First-principles data

formula & space group & case & method & remark & result \\
\hline
Sc₃SnTe₂ & C2/m & - & r2SCAN+rVV10 & - & Sc 3d projected DOS at the Fermi level (states/eV per Sc atom) 0.64; Sn 5s projected DOS at the Fermi level (states/eV per Sn atom) 0.003; Sn 5p projected DOS at the Fermi level (states/eV per Sn atom) 0.089; Te 5s projected DOS at the Fermi level (states/eV per Te atom) 0.003; Te 5p projected DOS at the Fermi level (states/eV per Te atom) 0.052 \\
Si2ON2 & Cmc21 & Al on Si's site & DD-RSH-CAM & further charges may be stable & zero-phonon transition energy for electron capture by the q = 0 defect 6.22 eV; relaxation energy for electron capture in charge state 0 1.27 eV; average phonon energy for electron capture in charge state 0 96 meV; HR factor S, lower limit (e⁻ capture, charge state 0) 13.2; classical NMP barrier (e⁻ capture, initial charge state 0) 4.82 eV; vertical emission energy for radiative electron capture by the 0 state 4.95 eV \\
In2S3 & R-3c & In vacancy, in the growth that favours it most & r2SCAN with HSE06 band edges & - & defect formation energy at mid-gap 1.53 eV \\
Co₄NbTe₄ & I4/m & - & r2SCAN meta-GGA & - & total magnetic moment per atom 0.0 μB per atom \\